1. CsLiLa2Th5Sb8 [P3m1]: r2SCAN+rVV10 crystallographic density Dx 7.33 g/cm^3, energy above the lowest-energy combination of other phases 22 meV atom⁻¹, cohesive energy Ec 4.94 eV atom⁻¹, DOS(EF) 0.40 per eV per atom
2. Sr2Pr3As4Br [R-3m]: r2SCAN+rVV10 crystallographic density Dx 5.50 g/cm^3, energy above the lowest-energy combination of other phases 16 meV atom⁻¹